## Ba4As2I [No. 166]
r2SCAN+rVV10 results
spin polarisation at Fermi level: 1 %

## LaYSe3 [No. 62]
r2SCAN+rVV10 results
hole mass (along a): 0.65 m_e
hole mass (along b): 0.87 m_e
hole mass (along c): 1.2 m_e

## a-Si-H-N (20 at.% H and 6 at.% N, balance Si, density 2.265 g/cm³)
r2SCAN+rVV10 results
remark: a learned potential made the glass
Young's modulus: 96.693 GPa
mean bond length: 2.274 Å
formation energy: 0.135 eV/atom
pressure: 2.591 GPa

## C10H12CdN4O4 [No. 2], n-type carriers
HSE06 with spin–orbit coupling results
highest power factor over relaxation time (300 K): 5.6 ×10¹⁰ W/(m K² s)
highest power factor over relaxation time (600 K): 9.7 ×10¹⁰ W/(m K² s)
highest power factor over relaxation time (900 K): 11 ×10¹⁰ W/(m K² s)

## PtCo3Al4 [No. 123], uniaxial [110] strain of +0.75%
DFT-LDA results
volume: 11.8 Å³/atom

## TiAgGa [No. 194]
r2SCAN meta-GGA results
density: 7.649 g/cm³
mean distance to the nearest neighbour: 2.665 Å
lattice constant a: 4.424 Å
lattice constant c: 5.774 Å
mean distance from the Ag site to its 11 nearest neighbours: 2.822 Å

## BaCeAu2Sn2 [No. 164]
r2SCAN meta-GGA results
states at Fermi level with spin-orbit coupling: 0.48 per eV per atom

## Nd3TaO7 [No. 20]
r2SCAN meta-GGA results
remark: signs depend on the cell's orientation
second-harmonic coefficient (d14): -0.16 pm/V